Calculated properties

At the MS2 level, cubic TlMnCl$_3$ shows a cell volume V (5 atoms) of 124.2 Å³.
At the vdW-DF-cx level, PbMg$_2$I$_6$ (No. 148) shows a volume of the unit cell (hexagonal axes) of 993.1 Å³, a number of atoms in the cell of 27 and a volume per atom of 36.78 Å³.
At the DFT (r2SCAN) level, Al$_2$BiP (No. 115) shows a volume of the unit cell of 102.9 Å³ and a number of atoms in the cell of 4.
According to r2SCAN+U, Ni$_3$MoO$_6$ (No. 12) has a unit cell volume of 444.4 Å³ and a number of atoms in the cell of 40.
According to DFT-PBE, IrPt$_3$Ag$_4$ (No. 187) has a cell volume V of 130.5 Å³ and a number of atoms in the cell of 8.
According to rev-vdW-DF2, AgMoP$_2$S$_6$ (No. 13) has a volume of the conventional unit cell of 396.4 Å³, a number of atoms in the cell of 20 and a volume per atom of 19.82 Å³.
According to DFT-PBEsol, kesterite-type Cu$_2$ZnSnSe$_4$ has a volume of the conventional unit cell (Z = 2) of 363.4 Å³.
At the DFT-PBEsol level, Ba$_2$MgAsSb (No. 36) shows a unit cell volume of 680.4 Å³ and a number of formula units Z of 4.
At the SCAN level, zinc-blende AlSb shows a unit cell volume of 235.2 Å³, a number of formula units Z of 4 and a volume per atom of 29.40 Å³.
According to DFT-PBEsol, MnP-type PtGe (Pnma) has a cell volume of 129.4 Å³, a number of formula units Z of 4 and a volume per atom of 16.18 Å³.
At the PET-OMat-S (machine-learned potential) level, Sn$_2$Si$_2$CGe$_3$ (No. 160) shows a cell volume (hexagonal axes, 24 atoms) of 542.1 Å³ and a volume per atom of 22.59 Å³.
At the DFT (r2SCAN) level, Cs$_4$K$_2$Rb$_2$Se$_3$S (No. 42) shows a conventional cell volume (48 atoms) of 2146 Å³ and a volume per atom of 44.71 Å³.
According to DFT-PBEsol, Sn2Ge4Si3C3 (P1) (remark: doubtful: it relaxed to a cell whose proportions differ from the given one's by over 8%) has a cell volume V of 214.7 Å³, a number of formula units Z of 1 and a volume per atom of 17.89 Å³.
At the r2SCAN+rVV10 level, RbY$_2$AsTe$_2$ (No. 164) shows a unit cell volume of 384.1 Å³ and a number of atoms in the cell of 12.
At the DFT (r2SCAN) level, HfMoC$_2$ (No. 166) shows a cell volume (hexagonal axes, 12 atoms) of 135.5 Å³.
At the vdW-DF-cx level, LaNiAs (P63/mmc) shows a cell volume (6 atoms) of 121.0 Å³ and a volume per atom of 20.16 Å³.